Simulation summary

At the PBE level, SrIn₄ [C2/m, No. 12] shows a total magnetic moment of 0.00 μB/formula unit.

According to PBEsol, Cr23C6 [Fm-3m] has a total magnetic moment of 0.00 μB/formula unit.

According to LDA, VMoS₂Te₂ [P3m1, No. 156] (remark: another spin order may be lower) has a total magnetic moment of 0.65 μB/formula unit.

According to r2SCAN, barium metaniobate [P-3c1, No. 165] has a total magnetic moment of 0.00 μB/formula unit.

According to r2SCAN, ThFe₂SiC [Cmcm, No. 63] has a total magnetic moment of 0.00 μB/formula unit.

According to r2SCANh, RbMn₄O₈ [Cm, No. 8] has a total magnetic moment of 1.00 μB/formula unit.

According to r2SCAN, YTeF [P4/nmm, No. 129] has a total magnetic moment of 0.00 μB/formula unit.

According to PBEsol, TiWMoCo [Imm2] (remark: another spin order may be lower) has a total magnetic moment of 0.97 μB/formula unit.

According to HSE06, CuFe2Se4 [C2/m] (remark: doubtful: the cell isn't fully relaxed; another spin order may be lower) has a total magnetic moment of 5.00 μB/formula unit.

At the PBE level, Ta₄AlGe [I422, No. 97] shows a total magnetic moment of 0.00 μB/formula unit.

According to r2SCAN+rVV10, TlEu₂Se₃ [Immm, No. 71] has a total magnetic moment of 13.24 μB/formula unit.

According to rev-vdW-DF2, Co₂PF [R3m, No. 160] (remark: another spin order may be lower) has a total magnetic moment of 2.01 μB/formula unit.

According to r2SCAN, rocksalt yttrium monotelluride [Fm-3m, No. 225] has a total magnetic moment of 0.00 μB/formula unit.

At the WC level, Cu₅Co₃ [Im-3m, No. 229] (remark: another spin order may be lower) shows a total magnetic moment of 3.96 μB/formula unit.

At the r2SCAN level, Zn₂Co₃AlS₈ [P-43m, No. 215] shows a total magnetic moment of 0.00 μB/formula unit.

At the r2SCAN level, Ba₂NiZn [R3m, No. 160] shows a total magnetic moment of 0.00 μB/formula unit.